Simulation summary

compound  space group  functional  result
FrDy2AlO5  R32  DFT-r2SCAN  unit cell volume (hexagonal axes, 216 atoms) 3367 Å³
ordered Sn0.375Si0.625  P-4m2  DFT-PBEsol  unit cell volume (8 atoms) 200.3 Å³; volume per atom 25.03 Å³